[r2SCAN meta-GGA] YCu12 [No. 139]: yttrium 4d density of states at the Fermi energy per eV per yttrium atom = 0.81, copper 3d density of states at the Fermi energy per eV per copper atom = 0.10
[r2SCAN+rVV10] SrAl2Te4 [No. 125]: band-gap shift per unit pressure = -19.5 meV/GPa, theoretical ∂Eg/∂(ln V) = 0.55 eV, theoretical aV (lowest direct gap) = 1.39 eV, B = 28.2 GPa